tetragonal Y2Sc2O (P4/mmm, no. 123) | r2SCAN meta-GGA | superconducting gap Δ: 0.24 meV | superconducting gap spread: 73 % | London penetration depth λL: 73 nm | coherence length in the superconducting state: 170 nm | Sommerfeld constant γ including the electron-phonon factor (1 + λ): 19 mJ/(K² mol of formula units) | electronic density of states N(EF) for both spin directions: 1.03 per eV per atom
tetragonal Nb3Au2 (I4/mmm, no. 139) | PBEsol with spin–orbit coupling | superconducting gap Δ: 0.13 meV | superconducting gap spread: 66 % | London penetration depth λL: 56 nm | coherence length in the superconducting state: 450 nm | Sommerfeld constant γ including the electron-phonon factor (1 + λ): 12 mJ/(K² mol of formula units) | electronic density of states N(EF) for both spin directions: 0.69 per eV per atom